Q: What does DFT (r2SCAN) give for BaCu3PSe5 (P21/m)?
A: The net moment per formula unit is 0.00 μB.

Task: estimate the DFT (r2SCAN) result for NaAu(CO3)2 (Cmme).
Answer: total spin moment per formula unit 0.00 μB

Task: estimate the DFT (r2SCAN) result for Nb6NiAl (Pm-3).
Answer: total spin moment 1.73 μB/formula unit

Task: estimate the r2SCAN+U result for CsPuCl5 (Immm).
Answer: magnetic moment 4.00 μB per formula unit

Task: estimate the DFT-PBEsol result for CsYMnCl6 (P-31m) (remark: another spin order may be lower).
Answer: net magnetic moment 5.00 μB per formula unit

Q: What does r2SCAN+rVV10 give for Ba2HgTeO6 (I4/m)?
A: The magnetic moment is 0.00 μB/formula unit.

Q: What does DFT (r2SCAN) give for BaGeO2 (Cmcm)?
A: The net magnetic moment is 0.00 μB/formula unit.

Task: estimate the DFT (r2SCAN) result for Na2BaFe4F12 (Cm).
Answer: total magnetic moment per formula unit 0.00 μB

Q: What does r2SCAN+U+rVV10 give for Ti2IBrCl2 (Pmn21)?
A: The total spin moment per formula unit is 0.00 μB.

Q: What does SCAN+rVV10 give for CsRbIrClBr5 (Imm2) (remark: another spin order may be lower)?
A: The net magnetic moment is 1.00 μB/formula unit.

Q: What does DFT-PBE give for LiMgAuGe (F-43m)?
A: The net magnetic moment is 0.00 μB/formula unit.

Q: What does r2SCAN+rVV10 give for HfSe2S3 (Cmcm)?
A: The magnetic moment is 0.00 μB/formula unit.

Q: What does DFT (r2SCAN) give for Nb2MoCN2 (Pmm2)?
A: The magnetic moment is 0.00 μB per formula unit.

Q: What does DFT (r2SCAN) give for Ba2Zn15Al2 (R-3m)?
A: The total magnetic moment per formula unit is 0.00 μB.

Task: estimate the DFT (r2SCAN) result for BaBC3N3 (R-3c).
Answer: total spin moment per formula unit 0.00 μB

Q: What does r2SCAN+rVV10 give for MgAl2S4 (R-3m)?
A: The magnetic moment is 0.00 μB/formula unit.